r²SCAN+rVV10 with HSE06 band edges run on P21/c ZrO2(110) on I41/amd HfSiO4(110) finished: valence band offset of ZrO2 with respect to HfSiO4 = 0.92 eV, conduction band offset of ZrO2 with respect to HfSiO4 = -1.17 eV
r²SCAN+rVV10 with dielectric-dependent hybrid r²SCAN band edges run on AlGaAs2(100) [zincblende (110)] with a ZnSe(110) overlayer (remark: not checked against measurements) finished: valence band offset of ZnSe with respect to AlGaAs2 = -1.01 eV, conduction band offset of ZnSe with respect to AlGaAs2 = -0.12 eV